Calculated properties

r2SCAN meta-GGA gives TaNb2Ni2Al7 (#8) a conventional cell volume (24 atoms) of 359.7 Å³.
r2SCAN meta-GGA gives TaVO5 (#63) a conventional cell volume of 466.8 Å³ and a number of formula units Z of 4.
PET-MAD-S 1.6 (machine-learned potential) predicts that SrB6 (strontium hexaboride) (#221) has a conventional cell volume (Z = 1) of 73.34 Å³ and a volume per atom of 10.48 Å³.
PET-MAD-S 1.6 (machine-learned potential) gives Ga4PAs3 (#215) a conventional cell volume of 177.3 Å³, a number of formula units Z of 1 and a volume per atom of 22.16 Å³.